Within HSE06, Li$_{4}$Cr$_{3}$Sn$_{2}$V$_{3}$O$_{16}$ (P1, triclinic) is found to have a maximum magnitude of the atomic-sphere moment μ(Cr) of 2.45 Bohr magnetons and a maximum magnitude of the atomic-sphere moment μ(V) of 1.47 Bohr magnetons. La$_{2}$NiPdO$_{6}$ (P2$_{1}$/c, monoclinic) was studied in HSE06, where its maximum magnitude of the atomic-sphere moment μ(Ni) equals 1.65 Bohr magnetons. Within HSE06, Yb$_{2}$CoOsO$_{6}$ (P$\bar{1}$, triclinic) is found to have a maximum magnitude of the atomic-sphere moment μ(Co) of 2.58 Bohr magnetons, a maximum magnitude of the atomic-sphere moment μ(Os) of 0.99 Bohr magnetons and a maximum magnitude of the atomic-sphere moment μ(Yb) of 0.95 Bohr magnetons. Within HSE06, K$_{2}$BaOsO$_{4}$ (I$\bar{4}$m2, tetragonal) is found to have a maximum magnitude of the atomic-sphere moment μ(Os) of 0.83 Bohr magnetons and a maximum magnitude of the atomic-sphere moment μ(O) of 0.14 Bohr magnetons. Within HSE06, CrCl$_{2}$ (chromous chloride) (P2$_{1}$/c, monoclinic) is found to have a maximum magnitude of the atomic-sphere moment μ(Cr) of 3.45 Bohr magnetons. When CrCl2 (distorted rutile, Pnnm) is measured, the ordered moment is 3.86 μB (for Cr). Within HSE06, Sr$_{2}$MnReO$_{6}$ double perovskite is found to have a maximum magnitude of the atomic-sphere moment μ(Mn) of 4.16 Bohr magnetons and a maximum magnitude of the atomic-sphere moment μ(Re) of 0.38 Bohr magnetons. Within HSE06, VTlKCl4 (I4mm) is found to have a maximum magnitude of the atomic-sphere moment μ(V) of 2.47 Bohr magnetons. MgMn$_{2}$(PO$_{4}$)$_{2}$ (P$\bar{1}$, triclinic) was studied in HSE06, where its maximum magnitude of the atomic-sphere moment μ(Mn) equals 4.22 Bohr magnetons.